Simulation summary

Crystal  Symmetry  System  Functional  Tantalum heat of solution [eV]  Solution energy of Ta at the solubility limit [eV]  Change in crystal volume on incorporating a single tantalum impurity [Å3]
orthorhombic Mo4N3  Imm2  dilute Ta solute  DFT (r2SCAN)  -1.26  0.37  1.8